{"formula": "SrAg₉Bi₂", "sg": "R3̄m, No. 166", "xc": "r2SCAN", "unscreened free-carrier plasma energy ħω_p [eV]": 4.15, "lowest principal unscreened plasma frequency [eV]": 3.68, "lowest volume plasmon energy E_p [eV]": 8.88, "quasi-static Q_LSPR (−ε_1/ε_2) at 633 nm": 0.77, "solar-weighted absorptance of an optically thick sample [%]": 34, "VLT (10 nm film) [%]": 30}
{"formula": "NiV₅S₈", "sg": "F4̄3m, No. 216", "xc": "r2SCAN+SOC", "m_L(Ni) with spins along the a direction [Bohr magnetons]": 0.054}
{"formula": "Mg₂VO₄", "sg": "I4₁/amd, No. 141", "xc": "r2SCAN+U", "nearest-neighbour V–O distance [Å]": 1.82, "nearest-neighbour Mg–O distance [Å]": 2.07}
{"formula": "FeSiP₃O₁₁", "sg": "R3̄c, No. 167", "xc": "r2SCAN+U", "energy above the convex hull [meV per atom]": 0.0, "ρ_calc [g/cc]": 2.99}
{"formula": "Lu₂TeS", "sg": "R3̄m, No. 166", "xc": "optB88-vdW", "volume per atom [A^3/atom]": 23}
{"formula": "YIrSn", "sg": "Pnma", "xc": "r2SCAN", "mean imaginary dielectric constant ε₂ due to interband transitions at wavelengths of 800 to 2500 nm": 33}
{"formula": "La2WO6", "sg": "P212121", "xc": "r2SCAN", "m*_h,a [m_0]": 6.5, "c-axis hole effective mass [m_0]": 9.7, "hole effective mass along [010] [m_0]": 14}
{"formula": "KCo₂Al₉", "sg": "P6/mmm, No. 191", "xc": "r2SCAN", "heat of formation [eV/atom]": -0.3}